Computed values

crystal  space group  theory  average distance from the S site to the atoms in its nearest-neighbour shell [Å]
CH7P7S4  Pc  r2SCAN+D3(BJ)  1.936